Simulation summary

crystal  symmetry  theory  net magnetic moment [μB per formula unit]
LiCoO2  Fd-3m  r2SCAN+U  0.00